Calculated properties

| formula | symmetry | system | method | energy of substitution [eV] |
|---|---|---|---|---|
| AsBrHg₃S₄ | P6₃mc | mercury-site copper, 1 out of 12 | MACE-MPA-0 (machine-learned potential) | 0.13 |
| CaPd4Ge2 | P42/mnm | Li substituting for Pd, 1 in 16 | PBEsol | 0.24 |